{"compound": "RhPdSi", "space_group": "P6̄2m", "method": "DFT (r2SCAN)", "formation energy [eV per atom]": -0.70}
{"compound": "Na₃NiH₅", "space_group": "I4mm", "method": "DFT (r2SCAN)", "formation energy [eV per atom]": -0.23}
{"compound": "La₂Cd₁₇", "space_group": "R3̄m", "method": "DFT (r2SCAN)", "formation energy [eV per atom]": -0.23}
{"compound": "stillwellite-type LaSiBO₅", "space_group": "P3₁21", "method": "DFT (r2SCAN)", "formation energy [eV per atom]": -3.25}
{"compound": "ZrSnO₄", "space_group": "Pnc2", "method": "DFT (r2SCAN)", "formation energy [eV per atom]": -2.76}
{"compound": "MS2-lithium monoboride", "method": "r²SCAN+rVV10", "formation energy [eV per atom]": -0.18}
{"compound": "Al₂B₂P₂O₁₁", "space_group": "C2", "method": "DFT (r2SCAN)", "formation energy [eV per atom]": -2.71}
{"compound": "Ni₄CuInGe", "space_group": "P4/mmm", "method": "DFT (r2SCAN)", "formation energy [eV per atom]": -0.10}
{"compound": "PbScO₂F", "space_group": "P4/mmm", "method": "DFT (r2SCAN)", "formation energy [eV per atom]": -2.78}
{"compound": "SrInO(OH)₃", "space_group": "P1", "method": "DFT (PBEsol)", "formation energy [eV per atom]": -1.63}
{"compound": "WNiSi", "space_group": "Cmcm", "method": "DFT (r2SCAN)", "formation energy [eV per atom]": -0.42}
{"compound": "BaCd₂Bi₂", "space_group": "P3̄m1", "method": "r²SCAN+rVV10", "formation energy [eV per atom]": -0.54}